DFT results

formula; symmetry; case; method; remark; net magnetic moment μ [μB/atom]; expt.
Ca2CoF7 (calcium cobalt fluoride); #62; -; r²SCAN+U; -; 0.00; -
CrZrTaC3 (chromium zirconium tantalum carbide); #44; (010) surface plane, 6.7 Å slab; WC; -; 0.31; -
Nb3Fe8Zn intermetallic; #160; -; r2SCAN; -; 1.30; -
V2PtC; P63/mmc; -; r2SCAN; -; 0.00; -
RuCuTeO6; #15; -; r²SCAN+U; -; 0.00; -
V2O5 (vanadium oxide); #62; -; r²SCAN+D4; -; 0.00; -
Co(H2SeO3)2Cl2·2H2O; P21/c; -; r²SCAN+U+rVV10; -; 0.00; -
Cd2PtO4 (cadmium platinum oxide); #55; -; r2SCAN; -; 0.00; -
beta-Ag2Te; P21/c; -; r²SCAN+rVV10; -; 0.00; -
TaMnNi5Rh intermetallic; #47; -; SCAN; -; 0.68; -
NaNi2RuO6 (sodium nickel ruthenium oxide); #146; -; r²SCAN+U; -; 0.10; -
BaMnS2O8; #150; -; r²SCAN+U; -; 0.42; -
Ba3MnN4 (barium manganese nitride); #61; -; r2SCAN; -; 0.12; -
Cr4AgZnSe8 (chromium silver zinc selenide); #216; -; HSE06; -; 0.80; -
MgCdMn4Te6 (magnesium cadmium manganese telluride); #156; using the MgCdZn4Te6 cell parameters; MS0; -; 1.67; -
CuSiO3; #51; biaxial ε_∥ = -1%, (001) plane; HSE06+D3(BJ); not the ground state; 0.20; -
Mn4GaPb3 intermetallic; #146; -; r2SCAN; -; 1.94; -
HoZnPO; R-3m; -; r²SCAN+rVV10; 4f moments left out; 0.00; -
Sb5B24O2N22Br6F; #1; -; r²SCAN+rVV10; -; 0.00; -
BaCu2F8 (barium copper fluoride); #82; -; r2SCAN; -; 0.00; -
GdCr2Al20 intermetallic; #227; -; r2SCAN; -; 0.44; -
pyrochlore V2Lu2O7; -; -; r2SCAN; -; 0.18; saturation moment per atom = 0.169 μB (pyrochlore, 4.2 K)
CaFe2Si2 (calcium iron silicide); #69; -; LDA; -; 0.29; -
Gd2(C2O4)(HPO3)2·4H2O; #2; -; r2SCAN; -; 0.00; -
Mn7OsIr2Ga2 intermetallic; #115; -; r2SCAN; -; 0.27; -
NaFeAs (sodium iron arsenide); #129; -; r2SCAN; -; 0.00; -
VCu3 intermetallic; #221; using the VIr3 cell parameters; r2SCAN; -; 0.86; -
Ba6Au3Ga intermetallic; #11; -; r2SCAN; -; 0.00; -
RhPd14Sn; Amm2; -; r2SCAN; -; 0.29; -
La2HfO4 (lanthanum hafnium oxide); #194; -; r2SCAN; the magnetic order is undecided; 0.05; -